Computed values

DFT-r2SCAN predicts that a (100)-oriented surface of BaMg2BiSb (Pnma) has a surface formation energy of 0.6 J m⁻². r²SCAN+rVV10 gives a (110)-oriented surface of AgGaSeS (Cc) a surface formation energy of 0.5 J m⁻². DFT-r2SCAN predicts that a (0001)-oriented surface of Sr4Pd5As3 (P-6m2) has a surface formation energy of 1.1 J m⁻². vdW-DF-C09 predicts that a (100)-oriented surface of RbLiSe (P4/nmm) (6.8 Å film) (remark: doubtful: it includes the strain energy of another functional's geometry) has a surface formation energy of 0.5 J m⁻². DFT-r2SCAN gives a (011)-oriented surface of TaNb12Al3 (Pmmm) a surface formation energy of 2.4 J m⁻². DFT-r2SCAN predicts that a (010)-oriented surface of wurtzite-stannite Cu2MgSiS4 (terminated by 2 S, with 2 Cu beneath) has a surface formation energy of 0.3 J m⁻². r²SCAN+rVV10 gives a (001)-oriented surface of TbYSb2 (P4/mmm) a surface formation energy of 0.8 J m⁻². DFT-r2SCAN predicts that a (112)-oriented surface of NaYZn2F8 (I422) has a surface formation energy of 0.4 J m⁻². DFT-r2SCAN predicts that a (10-10)-oriented surface of WRu3 (P6_3/mmc) (terminated by 2 Ru, with WRu beneath) has a surface formation energy of 2.7 J m⁻². r²SCAN+rVV10 predicts that the (211) surface of La3MgO (Pm-3m) has a surface formation energy of 1.1 J m⁻². DFT-r2SCAN predicts that the (10-10) surface of SrHgPb (P63mc) (ending in half a plane of Sr over HgPb) has a surface formation energy of 0.7 J m⁻². DFT (LDA) predicts that the (111) surface of LaPd3S4 (Pm-3n) has a surface formation energy of 1.1 J m⁻². r²SCAN+rVV10 gives a (201)-oriented surface of dry ice (CO2) a surface formation energy of 0.1 J m⁻². DFT-r2SCAN predicts that a (100)-oriented surface of SrCu4SbP2 (P4/mmm) (terminated by a half-occupied layer of Cu2P2, with SrCu2Sb beneath) has a surface formation energy of 0.8 J m⁻². DFT-r2SCAN gives a (001)-oriented surface of iridarsenite (IrAs2) a surface formation energy of 1.3 J m⁻². r²SCAN+rVV10 gives the (110) surface of Al2Te2Se (Imm2) (ending in Te over Al) a surface formation energy of 0.5 J m⁻². r²SCAN+rVV10 gives a (211)-oriented surface of LaPt3As (P4/nmm) (remark: perhaps lowered by a distortion) a surface formation energy of 1.5 J m⁻². r²SCAN+rVV10 gives a (21-30)-oriented surface of Sc2GeN (P6_3/mmc) a surface formation energy of 1.7 J m⁻². DFT-r2SCAN gives a (101)-oriented surface of Bi2O2S (I4/mmm) (Bi-terminated, with O beneath) a surface formation energy of 0.4 J m⁻². DFT-r2SCAN predicts that the (10-11) surface of Hf3MoZn2 (P-3m1) has a surface formation energy of 2.3 J m⁻². DFT-r2SCAN gives a (112)-oriented surface of V3WRe5Al (I4/mmm) a surface formation energy of 3.8 J m⁻². DFT-r2SCAN gives the (100) surface of SnSi9 (P2/c) (remark: may be polar) a surface formation energy of 1.4 J m⁻². DFT-r2SCAN predicts that a (102)-oriented surface of Mn3Ga2Al (P4/mmm) has a surface formation energy of 1.5 J m⁻². DFT-r2SCAN predicts that a (10-10)-oriented surface of Hf3Ta3Bi2 (R32) has a surface formation energy of 1.4 J m⁻².